DFT results

* tetragonal Pb₂ZrTiO₆(110) [perovskite (100)] with an orthorhombic CsPbBr₃(010) overlayer: r2SCAN+rVV10 work of interfacial separation 0.940 J m⁻², shortest nearest-neighbor distance across the interface 2.60 angstrom, interface dipole 1.39 eV
* VNiSi (Pnma), -1% biaxial strain in the (010) plane: DFT-r2SCAN electronic density of states near the Fermi level (within about 0.4 eV) 0.736 states/eV per atom, elastic strain energy 1.924 meV per atom, direction-averaged in-plane stress σip (positive for tension) -2.515 GPa